Calculated properties

Formula	Symmetry	Theory	Result	measured
YPd2BeSi	I4mm	DFT-r2SCAN	calculated density 7.01 g/cm3; energy above the convex hull of competing phases 73 meV/atom; electronic DOS g(EF) 0.54 per eV per atom	-
monoclinic potassium scandium double tungstate	C2/c	DFT-r2SCAN	calculated density 6.49 g/cm3; cohesive energy 6.33 eV/atom	-
Li2La2Ge2I3	P-3m1	r2SCAN+rVV10	calculated density 5.36 g/cm3; cohesive energy 3.88 eV/atom; electronic DOS g(EF) 0.198 per eV per atom	-
monoclinic K₂Na₃(CN₂)₂(N₃)	C2/m	DFT-r2SCAN	calculated density 2.12 g/cm3; energy above the convex hull of competing phases 51 meV/atom; cohesive energy 4.26 eV/atom	-
Nb4ReN3H2	P-6m2	DFT-r2SCAN	calculated density 9.90 g/cm3; energy above the convex hull of competing phases 71 meV/atom; cohesive energy 6.04 eV/atom; electronic DOS g(EF) 0.28 per eV per atom	-
trigonal HfOs₂P₂	P-3m1	DFT-r2SCAN	calculated density 13.08 g/cm3; energy above the convex hull of competing phases 138 meV/atom; cohesive energy 6.49 eV/atom; electronic DOS g(EF) 0.47 per eV per atom	-
SrSi2	P4332	DFT-PBE	calculated density 3.38 g/cm3; energy above the convex hull of competing phases -26 meV/atom; cohesive energy 3.94 eV/atom; electronic DOS g(EF) 0.206 per eV per atom	density 3.401 g/cm³ (X-ray)
monoclinic potassium hexafluoroyttrate	-	DFT-PBE	calculated density 2.73 g/cm3; energy above the convex hull of competing phases -5 meV/atom; cohesive energy 4.71 eV/atom	-
hexagonal Hf₃B₂N₂	P-6m2	DFT-r2SCAN	calculated density 12.76 g/cm3; cohesive energy 7.36 eV/atom; electronic DOS g(EF) 0.203 per eV per atom	-
monoclinic Ba₃Tl₂P₄	C2/c	DFT-r2SCAN	calculated density 5.60 g/cm3; energy above the convex hull of competing phases 117 meV/atom; cohesive energy 3.44 eV/atom	-
hexagonal Rb₂CrF₆	P6₃mc	r2SCAN+rVV10	calculated density 3.98 g/cm3; energy above the convex hull of competing phases 7 meV/atom; cohesive energy 4.26 eV/atom	-
orthorhombic Zr₃TaB₆	Amm2	DFT-PBE	calculated density 7.76 g/cm3; energy above the convex hull of competing phases 26 meV/atom; cohesive energy 7.32 eV/atom; electronic DOS g(EF) 0.16 per eV per atom	-
monoclinic P₄O₃S₆	P2₁/m	r2SCAN+D4	calculated density 2.19 g/cm3; energy above the convex hull of competing phases 11 meV/atom	density 2.13 g/cm³ (monoclinic)
orthorhombic K₂AuBi	Cmcm	DFT-r2SCAN	calculated density 5.66 g/cm3; energy above the convex hull of competing phases -29 meV/atom; cohesive energy 2.38 eV/atom	-
Fe3Al2	R-3m	DFT-r2SCAN	calculated density 5.96 g/cm3; cohesive energy 4.37 eV/atom; electronic DOS g(EF) 0.73 per eV per atom	-
cubic AcPt₂	Fd-3m	DFT-r2SCAN	calculated density 16.19 g/cm3; energy above the convex hull of competing phases 45 meV/atom; cohesive energy 6.04 eV/atom; electronic DOS g(EF) 0.24 per eV per atom	-
tetragonal Hg₂GeS₄	I-4	DFT-r2SCAN	calculated density 5.95 g/cm3; energy above the convex hull of competing phases 12 meV/atom; cohesive energy 2.67 eV/atom	-
tetragonal BaMg₄SiP₂	P4/mmm	DFT-r2SCAN	calculated density 2.92 g/cm3; energy above the convex hull of competing phases 38 meV/atom; cohesive energy 3.29 eV/atom	-
tetragonal Be₈SiAs₄	I4/m	DFT-r2SCAN	calculated density 3.54 g/cm3; cohesive energy 3.63 eV/atom	-
tetragonal Ag₂HgO₂	P4₃2₁2	DFT-r2SCAN	calculated density 9.19 g/cm3; energy above the convex hull of competing phases -19 meV/atom; cohesive energy 2.65 eV/atom	-
tetragonal Ni₄PdO₅	I4/m	r2SCAN+U	calculated density 7.24 g/cm3; energy above the convex hull of competing phases 126 meV/atom	-
tetragonal thorium oxide sulfide	P4/nmm	rev-vdW-DF2	calculated density 8.75 g/cm3; energy above the convex hull of competing phases -112 meV/atom	density 8.78 g/cm³ (PbFCl type, X-ray density)
tetragonal K₄Tl₂SCl₄	P4/mnc	r2SCAN+rVV10	calculated density 3.85 g/cm3; energy above the convex hull of competing phases 119 meV/atom; cohesive energy 3.18 eV/atom	-
orthorhombic ScMoAs	Pnma	DFT-r2SCAN	calculated density 6.99 g/cm3; cohesive energy 5.00 eV/atom; electronic DOS g(EF) 0.395 per eV per atom	-
NaV2O5	Pmmn	DFT-r2SCAN	calculated density 3.51 g/cm3; energy above the convex hull of competing phases -21 meV/atom; cohesive energy 5.65 eV/atom	NaV2O5 (α', Pmn21): density 3.47 g/cm³ (X-ray density from lattice constants)
monoclinic Lu₂ThZrSb₂	C2/m	r2SCAN+rVV10	calculated density 9.62 g/cm3; cohesive energy 5.29 eV/atom; electronic DOS g(EF) 0.476 per eV per atom	-
tetragonal Ba₂AcBiO₆	I4/m	DFT-r2SCAN	calculated density 7.58 g/cm3; energy above the convex hull of competing phases 8 meV/atom; cohesive energy 5.24 eV/atom	-
orthorhombic Ba₄CuO₅	Immm	DFT-r2SCAN	calculated density 6.14 g/cm3; energy above the convex hull of competing phases 2 meV/atom; cohesive energy 5.04 eV/atom	-
Hg3MnS2F6	P-3m1	r2SCAN+U+rVV10	calculated density 6.54 g/cm3; energy above the convex hull of competing phases 50 meV/atom	-
rhombohedral TlGa(BO₃)₂	R-3	DFT-r2SCAN	calculated density 6.54 g/cm3; energy above the convex hull of competing phases -8 meV/atom; cohesive energy 5.47 eV/atom	-
tetragonal BaYCuFeO₅	P4mm	DFT-r2SCAN	calculated density 6.14 g/cm3; energy above the convex hull of competing phases -20 meV/atom; cohesive energy 5.65 eV/atom	-
hexagonal LiCaPb	P-6m2	DFT-r2SCAN	calculated density 5.42 g/cm3; cohesive energy 2.74 eV/atom; electronic DOS g(EF) 0.186 per eV per atom	-